Calculated properties

At the HSE06 level, neutral antisite gallium on the nickel sublattice (next to 6 Al and 2 Ga) in Al<sub>5</sub>GaNi<sub>6</sub> (Cmmm, #65) (36-atom supercell, elemental reference states) (remark: doubtful: it includes the strain energy of another functional's geometry) shows a ΔE<sub>f</sub> of 1.7 eV.